Formula; Symmetry; Functional; Remark; Result
BaV6O11; P63/mmc; r2SCANh; -; "unit cell volume 388.8 Å³; number of formula units Z 2; volume per atom 10.80 Å³"
PdAuSn8; C222; PET-OMAD-S (machine-learned potential); -; "unit cell volume 482.5 Å³; number of formula units Z 2; volume per atom 24.12 Å³"
Ni2PtCu2Al5; R-3m; r2SCAN; -; unit cell volume (hexagonal axes, 30 atoms) 383.4 Å³
TiTaRu2; P4/mmm; PBEsol; -; "unit cell volume 59.11 Å³; number of atoms in the cell 4; volume per atom 14.78 Å³"
Mg5CdTe6; P31m; PET-OMAD-S (machine-learned potential); -; "unit cell volume 401.8 Å³; number of formula units Z 1"
K2Ba3Ta2W2O15; P-3m1; r2SCAN; -; "unit cell volume 327.4 Å³; number of atoms in the cell 24"
Zr2SiGe; Pmmm; PET-OMat-S (machine-learned potential); -; "unit cell volume 75.17 Å³; number of atoms in the cell 4"
Sr2Pd3GeSb4; P-4m2; r2SCAN; -; "unit cell volume 242.7 Å³; number of atoms in the cell 10"
Nb4Cu8AlGa3; I4/mmm; r2SCAN; -; unit cell volume (32 atoms) 444.2 Å³
YScPdZn; Amm2; PET-OMat-S (machine-learned potential); -; "unit cell volume 169.4 Å³; number of atoms in the cell 8; volume per atom 21.17 Å³"
ScZr2ZnCu2Al3; Amm2; HSEsol; -; "unit cell volume (Z = 2) 299.6 Å³; volume per atom 16.65 Å³"
K2MoOF5; I4mm; PET-OMat-S (machine-learned potential); -; unit cell volume (18 atoms) 327.2 Å³
ScInW2N6; Pm; SevenNet-0 (machine-learned potential); -; "unit cell volume 142.9 Å³; number of formula units Z 1"
HgZn3SeTe3; Pmm2; SevenNet-l3i5 (machine-learned potential); -; "unit cell volume 237.0 Å³; number of atoms in the cell 8"
Sc2TeS; R-3m; r2SCAN; -; unit cell volume (hexagonal axes, 12 atoms) 255.4 Å³
Zr4Si7Ge; Cm; r2SCAN; -; "unit cell volume 406.7 Å³; number of atoms in the cell 24; volume per atom 16.95 Å³"
KYMo2O6; P4/mmm; MACE-MPA-0 (machine-learned potential); -; "unit cell volume 132.0 Å³; number of formula units Z 1"
NaMgZn2F8; C2/m; r2SCAN; -; unit cell volume (Z = 2) 280.8 Å³
SbInNi2O6; R3; PBEsol; not the ground state; unit cell volume (hexagonal axes, 30 atoms) 329.7 Å³
CoIr2Si6; P-3m1; r2SCAN; -; unit cell volume (9 atoms) 129.0 Å³
ZrNi5; Cmmm; PBEsol; -; "unit cell volume (Z = 2) 142.6 Å³; volume per atom 11.88 Å³"
NaKNb2O6; R3; PBEsol; -; "unit cell volume (hexagonal axes) 377.2 Å³; number of formula units Z 3; volume per atom 12.57 Å³"
Ta2Mo2CN; P2/m; r2SCAN; -; unit cell volume (Z = 1) 78.03 Å³
Ba3Nb8HO13; Cmmm; r2SCAN; -; unit cell volume (Z = 4) 1336 Å³
Ni2CuIn; P-6m2; PBEsol; -; "unit cell volume (Z = 3) 176.9 Å³; volume per atom 14.74 Å³"
In5N4P; R3m; PBEsol; -; "unit cell volume (hexagonal axes) 515.1 Å³; number of formula units Z 3; volume per atom 17.17 Å³"
Cu16B16OSe31; P2; r2SCANh; -; "unit cell volume 1072 Å³; number of formula units Z 1"
HfSiO; P4/nmm; PET-OMAD-S (machine-learned potential); -; "unit cell volume 76.55 Å³; number of formula units Z 2"
Ta2NiIrPt2Zn2; C222; r2SCAN+rVV10; -; "unit cell volume 231.7 Å³; number of formula units Z 2"
Zn4SeTe2S; Cm; PBEsol; -; "unit cell volume 387.9 Å³; number of formula units Z 2"
Si5O(PO4)6; R-3; r2SCAN; -; unit cell volume (hexagonal axes, 108 atoms) 1297 Å³
Ca2Al3Ga5; Pm; r2SCAN+SOC; -; "unit cell volume 200.4 Å³; number of formula units Z 1; volume per atom 20.04 Å³"